{"compound": "perovskite KNiF3", "space_group": "Pm-3m", "method": "r²SCAN+U", "unit cell volume (Z = 1) [Å³]": 64.75}
{"compound": "tetragonal Ru4NbHf5", "space_group": "P4/mmm, No. 123", "method": "PET-OMAD-S (machine-learned potential)", "conventional cell volume (10 atoms) [Å³]": 170.6}
{"compound": "Ca2LaGeP", "space_group": "P4mm", "method": "PBEsol+D3(BJ)", "volume of the conventional unit cell (Z = 1) [Å³]": 150.5}
{"compound": "TcSi", "space_group": "Pm-3m", "method": "GGA-PBEsol", "cell volume V (Z = 1) [Å³]": 25.48}
{"compound": "orthorhombic Ga2In7Sr3", "space_group": "Cmmm, No. 65", "method": "r²SCAN", "unit cell volume (24 atoms) [Å³]": 668.9}
{"compound": "orthorhombic Cu2Tl2SiSe4", "space_group": "Ibam, No. 72", "method": "r²SCAN+rVV10", "cell volume V (36 atoms) [Å³]": 833.4, "volume per atom [Å³]": 23.15}
{"compound": "orthorhombic VTaS5", "space_group": "Amm2, No. 38", "method": "vdW-DF-cx", "unit cell volume (14 atoms) [Å³]": 323.3}
{"compound": "rhombohedral CuRu", "space_group": "R-3m, No. 166", "method": "GGA-PBEsol", "volume of the conventional unit cell (hexagonal axes, Z = 3) [Å³]": 75.51}
{"compound": "trigonal PbTiCSn", "space_group": "P3m1, No. 156", "method": "rev-vdW-DF2", "volume of the unit cell [Å³]": 256.6, "number of atoms in the cell": 12}
{"compound": "rhombohedral NbHfCN", "space_group": "R3m, No. 160", "method": "r²SCAN", "unit-cell volume (hexagonal axes) [Å³]": 137.7, "number of formula units Z": 3, "volume per atom [Å³]": 11.47}
{"compound": "cubic CdNi3H", "space_group": "Pm-3m, No. 221", "method": "r²SCAN", "unit cell volume [Å³]": 51.60, "number of formula units Z": 1}
{"compound": "ZrCo4Ge6", "space_group": "I-42m", "method": "SevenNet-l3i5 (machine-learned potential)", "cell volume (Z = 2) [Å³]": 335.0}
{"compound": "monoclinic GdRb3Br6", "space_group": "C2/c, No. 15", "method": "r²SCAN", "cell volume (Z = 8) [Å³]": 3055, "volume per atom [Å³]": 38.19}
{"compound": "monoclinic AlLaS2", "space_group": "P21/m, No. 11", "method": "GGA-PBEsol", "cell volume (Z = 2) [Å³]": 165.8}
{"compound": "La2Co15Br2", "space_group": "P-3", "method": "r²SCAN", "unit cell volume (Z = 1) [Å³]": 317.3}
{"compound": "orthorhombic NiCoRh4Zr2", "space_group": "Cmmm, No. 65", "method": "r²SCAN", "unit cell volume (Z = 2) [Å³]": 230.9}
{"compound": "YTaO4", "space_group": "I41/amd", "method": "GGA-PBEsol", "volume of the conventional unit cell [Å³]": 347.1, "number of atoms in the cell": 24}
{"compound": "Sr2MgGeN", "space_group": "P21/m", "method": "r²SCAN", "volume of the unit cell (Z = 2) [Å³]": 245.2}
{"compound": "cubic Hg4Te3S", "space_group": "P-43m, No. 215", "method": "SOGGA11", "conventional cell volume (8 atoms) [Å³]": 289.3, "volume per atom [Å³]": 36.16}
{"compound": "Ti2CuB2", "space_group": "Cmmm", "method": "PET-OMAD-S (machine-learned potential)", "unit cell volume (10 atoms) [Å³]": 105.8}
{"compound": "Sr4Ti3O10", "space_group": "I4/mmm", "method": "AM05", "volume of the unit cell [Å³]": 426.9, "number of atoms in the cell": 34}
{"compound": "KIF2", "space_group": "R-3m", "method": "GGA-PBEsol", "unit cell volume (hexagonal axes, 12 atoms) [Å³]": 280.7}
{"compound": "trigonal Al3PtTi2", "space_group": "P3m1, No. 156", "method": "r²SCAN", "unit cell volume (Z = 1) [Å³]": 97.04}
{"compound": "La2Rh2Zn", "space_group": "C2/c", "method": "PET-OMAD-S (machine-learned potential)", "volume of the unit cell (Z = 4) [Å³]": 425.5}